A silver-on-molybdenum substitution in 2H-moly disulfide was studied in DD-RSH-CAM, where its acceptor ionization energy (0/-) equals 0.59 eV, its (0/-) thermodynamic transition level below the conduction band edge equals 0.88 eV, its (-/2-) thermodynamic transition level above the valence band edge equals 1.17 eV and its (-/2-) thermodynamic transition level below the conduction band edge equals 0.30 eV. Within GGA-PBEsol, Mg1 Pt1 Sc1 in Cmcm (biaxially strained by -1.5% in the (001) plane) is found to have a lowest zone-centre optic mode frequency (negative when imaginary) of 63.74 cm⁻¹.